Q: What does r2SCAN give for ScRhPdCu (space group Pmmm)?
A: The conventional cell volume is 58.52 Å³, the number of atoms in the cell is 4 and the volume per atom is 14.63 Å³.

Q: What does r2SCAN give for Sn$_6$Pb$_5$Si$_5$ (space group P3m1, trigonal)?
A: The unit cell volume is 508.7 Å³ and the number of formula units Z is 1.